{"formula": "AlCuPd2Sc4", "sg": "R-3m", "xc": "DFT-r2SCAN", "permittivity at 633 nm (ε1)": -1.6, "permittivity at 633 nm (ε2)": 8.7}
{"formula": "Ni3Ta2Si", "sg": "R-3m", "xc": "DFT-r2SCAN", "permittivity at 633 nm (ε1)": -1.1, "permittivity at 633 nm (ε2)": 21}
{"formula": "Ag2Sb", "sg": "C2/m", "xc": "DFT-r2SCAN", "permittivity at 633 nm (ε1)": -8.2, "permittivity at 633 nm (ε2)": 19}
{"formula": "Zn5CuCa2", "sg": "Cmcm", "xc": "DFT-r2SCAN", "permittivity at 633 nm (ε1)": -17, "permittivity at 633 nm (ε2)": 13}
{"formula": "ZnAgScLa", "sg": "F-43m", "xc": "DFT-r2SCAN", "permittivity at 633 nm (ε1)": -3.7, "permittivity at 633 nm (ε2)": 8.1}
{"formula": "PdMg7", "sg": "R-3m", "xc": "DFT-r2SCAN", "permittivity at 633 nm (ε1)": -28, "permittivity at 633 nm (ε2)": 19}
{"formula": "GaTi3C2 MAX phase", "xc": "DFT-r2SCAN", "permittivity at 633 nm (ε1)": 6.9, "permittivity at 633 nm (ε2)": 20}
{"formula": "Nb2TaO6", "sg": "P4_2/mnm", "xc": "DFT-r2SCAN", "permittivity at 633 nm (ε1)": 0.39, "permittivity at 633 nm (ε2)": 9.6}
{"formula": "Pt3IrSc4", "sg": "Pmmm", "xc": "DFT-r2SCAN", "permittivity at 633 nm (ε1)": -7.8, "permittivity at 633 nm (ε2)": 8.5}
{"formula": "Al4AuPtBa2", "sg": "Amm2", "xc": "DFT-r2SCAN", "permittivity at 633 nm (ε1)": -2.6, "permittivity at 633 nm (ε2)": 12}
{"formula": "Ga3In5", "sg": "Cmmm", "xc": "DFT-r2SCAN", "permittivity at 633 nm (ε1)": -46, "permittivity at 633 nm (ε2)": 15}
{"formula": "Pd2HfY", "sg": "R-3m", "xc": "DFT-r2SCAN", "permittivity at 633 nm (ε1)": -4.6, "permittivity at 633 nm (ε2)": 13}